Simulation summary

InGaPSb [Pmm2] | GGA-PBE | unit cell volume: 112.4 Å³ | number of formula units Z: 1
Mg13Co3O16 [Pm-3m] | HSE | unit cell volume (Z = 2): 597.1 Å³ | volume per atom: 9.330 Å³